Calculated properties

tetragonal GaMg₄Y₅ (space group P4/mmm) / r²SCAN / width of the photon-energy range with hyperbolic dispersion 0.00 eV / mean imaginary dielectric constant ε₂ due to interband transitions at wavelengths of 800 to 2500 nm 28
Y3Pd2Au (space group Cmmm) / r²SCAN / width of the photon-energy range with hyperbolic dispersion 0.00 eV / mean imaginary dielectric constant ε₂ due to interband transitions at wavelengths of 800 to 2500 nm 11